First-principles data

r2SCAN meta-GGA run on K2BaW2O8 (R-3m) finished: V/N = 17.3 Å³/atom
r2SCAN meta-GGA run on Nb5Mo (Cmmm), -3.6% uniaxial strain along [010], other dimensions held finished: mean NN distance = 2.748 Å, shortest Mo–X distance (X in the first shell) = 2.721 Å, distance from Mo to its farthest first-shell neighbor = 2.834 Å
r2SCAN+rVV10 run on HfS3 (P21/m) finished: vibrational free energy at 50 K = 43 meV atom⁻¹, vibrational free energy at 100 K = 40 meV atom⁻¹, vibrational free energy at 200 K = 25 meV atom⁻¹, vibrational free energy at 298 K = 1 meV atom⁻¹, vibrational free energy at 600 K = -113 meV atom⁻¹, vibrational free energy at 1000 K = -324 meV atom⁻¹
r2SCAN meta-GGA run on Ni2Pd2GeSi (P4mm) finished: V/N = 13.0 Å³/atom